DFT results

Within hybrid DFT (HSE06), GeSeS [No. 137] is found to have a calculated band gap of 1.45 eV. Within DFT (r2SCAN), Cs2Au2Tl [No. 15] is found to have a states at the Fermi level of 0.35 per eV per atom. Within DFT (r2SCAN), Ba2SrSb2 [P-3m1] is found to have a lowest optical phonon at the zone centre (negative if imaginary) of 59.71 cm⁻¹. Within DFT (r2SCAN), RbSF5 [No. 62] is found to have an electron Frohlich coupling of 8.06, a hole Frohlich coupling of 21.7 and a mean longitudinal polar phonon of 39 meV. Within r2SCAN+rVV10, ZnBe2Te3 [No. 44] is found to have a bulk modulus of 58 GPa. CaYTi2O6 [No. 7] was studied in r2SCAN+U, where its electrons per atom (filled shells, Y 4d) equals 1.2, its band centre from the valence band top (filled shells, Y 4d) equals -5.59 eV, its electrons per atom (filled shells, Ti 3d) equals 2.0, its band centre from the valence band top (filled shells, Ti 3d) equals -4.93 eV, its electrons per atom (filled shells, O 2p) equals 5.0 and its band centre from the valence band top (filled shells, O 2p) equals -5.01 eV. Within AMSET without the carriers' screening of phonons (r2SCAN's bands fitted to HSE06's, with spin-orbit coupling), tetragonal BaO2 [I4/mmm] is found to have a mobility of electrons at 900 K by AMSET of 4 cm²/(V s), a peak power factor with electrons at 900 K by AMSET of 2.5 μW/(cm K²), a Seebeck coefficient with 10¹⁹ electrons per cm³ at 900 K by AMSET of -380 μV/K, a peak figure of merit with electrons at 900 K for an assumed lattice of 0.18, a mobility of electrons at 900 K by AMSET along the second-best axis of 5 cm²/(V s) and a rate at which polar phonons scatter electrons in the pure crystal at 900 K of 879.6 per ps. Rb3Na3CdBr8 [No. 166] was studied in r2SCAN+rVV10, where its energy above hull equals 42 meV/atom, its cohesive energy equals 2.97 eV/atom and its density equals 3.58 g/cm³. Within DFT (r2SCAN), Ag4Au2In [No. 12] is found to have a field gradient Vzz (Ag) of -6.02 ×10²¹ V/m², a field gradient's asymmetry (Ag) of 0.97, a field gradient Vzz (In) of 24.5 ×10²¹ V/m², a field gradient's asymmetry (In) of 0.77, a quadrupole coupling size (In) of 457 MHz and a highest NQR line (In) of 72.4 MHz. Within r2SCAN+rVV10 shifted to the HSE06 gap, C9H10N2O4 [No. 2] is found to have a refractive index at 589 nm (at 31° from a) of 1.52, a refractive index at 589 nm (at 42° from c) of 2.08 and a refractive index at 589 nm (at 49° from b) of 2.26. SrV4O10 [No. 2] was studied in hybrid DFT (HSE06), where its electronic permittivity equals 4.49, its refractive index equals 2.12, its birefringence equals 0.370, its reflectance below the gap equals 0.129 and its electronic polarisability equals 24.7 Å³ per formula unit. Pt2SbTe3 [No. 164] was studied in r2SCAN+rVV10, where its exfoliation energy equals 47.6 meV/Å², its exfoliation energy equals 225 meV/atom, its layer states at Fermi level equals 0.56 per eV per atom, its layer work function equals 4.50 eV and its layer thickness between outermost nuclei equals 2.75 Å.